r²SCAN predicts that In<sub>3</sub>PtPd<sub>12</sub> (#123) has a calculated band gap of 0.00 eV.
r²SCAN gives Sr2ZnBiN (P4/mmm) an interband ε2 (0.5 eV) of 35, an interband ε2 (0.75 eV) of 19, an interband ε2 (1 eV) of 5.0, an interband ε2 (1.25 eV) of 3.7, an interband ε2 (1.5 eV) of 4.7 and an interband ε2 (2 eV) of 8.2.
r²SCAN predicts that alpha-tricadmium tellurate has an energy above hull of 10 meV/atom, a cohesive energy of 3.56 eV/atom, a density of 7.42 g/cm³ and a formation energy with spin-orbit coupling of -1.296 eV/atom.
PBEsol gives NaCuSe (Cmcm) (at 8 GPa) a static dielectric constant of 12.0.
PBEsol on HSE06 bands + spin-orbit coupling predicts that free carriers (electrons) in CuBS<sub>2</sub> (#122) has a drift mobility at 300 K (a) of 960 cm²/(V s) and a drift mobility at 300 K (c) of 540 cm²/(V s).
HSE06+D3 predicts that Sn<sub>2</sub>Sb<sub>2</sub>Te<sub>4</sub>S (#164) has a formation energy of -0.23 eV/atom.
r²SCAN predicts that Ca3Pd7Ag2 (R-3m) has a bulk modulus of 106 GPa.
r2SCAN+rVV10 shifted to the HSE06 gap predicts that aluminium sulphide (#36) has a refractive index at long wavelengths of 2.29, an electronic permittivity of 5.26, a refractive index at 589 nm of 2.37, a birefringence at long wavelengths of 0.109, a birefringence at 589 nm of 0.123 and a Abbe number of 23.
r2SCAN+rVV10 gives CrBi<sub>3</sub>Se<sub>6</sub> (#11) a distance to the next valence band of its spin of 0.23 eV.
r2SCAN+U shifted to the HSE06 gap predicts that K<sub>2</sub>MoO<sub>6</sub>P (#42) has a refractive index at 589 nm (along a) of 1.76, a refractive index at 589 nm (along b) of 2.04 and a refractive index at 589 nm (along c) of 1.78.
r²SCAN gives DyRu2Zn20 (Fd-3m) an elastic constant (C11) of 181 GPa, an elastic constant (C12) of 69.7 GPa and an elastic constant (C44) of 65.3 GPa.
r2SCAN+rVV10 gives Fm-3m Al(100) on Fd-3m CoCr2O4(110) a shortest distance across of 1.77 Å and an interface dipole of -0.01 eV.